According to r²SCAN, a self-trapped hole (STH) in orthorhombic CaSc<sub>2</sub>O<sub>4</sub> in Cmcm, #63 has a trapping energy of 0.48 eV, a level above valence band of 1.63 eV, a distortion energy of 1.15 eV and a hopping barrier of 0.09 eV. At the r²SCAN+rVV10 level, a self-trapped hole (STH) in orthorhombic Sr<sub>2</sub>GeSe<sub>4</sub> in Ama2, #40 shows a trapping energy of 0.14 eV, a level above valence band of 0.66 eV and a distortion energy of 0.52 eV.